At the r2SCAN+U level, monoclinic MnF3 [C2/c, No. 15] shows a formation energy ΔE_cp relative to the most competing phases of -77 meV per atom.